Calculated properties

When Co2RhAl [P4/mmm] is calculated with DFT-PBEsol, the unit cell volume is 48.22 Å³ and the number of atoms in the cell is 4.
We ran DFT-PBE on Ga3Ni3P4Cl4 [Imm2] and found that its unit cell volume is 518.7 Å³, its number of atoms in the cell is 28 and its volume per atom is 18.52 Å³.